Compound; Space group; System; Functional; Result
monoclinic RbAgZnS2; C2/c; -; r²SCAN; "minimum optical phonon frequency ω_min at the Γ point (imaginary modes negative) 33.39 cm⁻¹; ε_∞ (isotropic average) 5.173; isotropically averaged refractive index n(λ → ∞) 2.275"
hexagonal Ca2CuZn2P3; P63/mmc; H interstitial; r²SCAN with HSE06 band edges; "(0/−) defect level above the top of the valence band 0.02 eV; (0/−) defect level below the bottom of the conduction band 0.87 eV"